Calculated properties

Crystal, Method, Spin moment of chromium [μ_B]
spinel zinc thiochromite, DFT-PBE, 2.61
pseudo-hollandite TlCr₅Se₈, LAK, 2.99